Calculated properties

[dielectric-dependent PBE0] amorphous MgO on Ge (remark: a learned potential made the glass; this method failed its lab check): calculated insulator gap = 5.660 eV
[dielectric-dependent PBE0] a-Nd0.6Sc0.4O1.5/GaN stack (remark: a learned potential made the glass; 4f levels left out): calculated insulator gap = 5.310 eV
[dielectric-dependent PBE0] a-Al0.9B0.1O0.6N0.6/GaN stack (remark: a learned potential made the glass): calculated insulator gap = 4.98 eV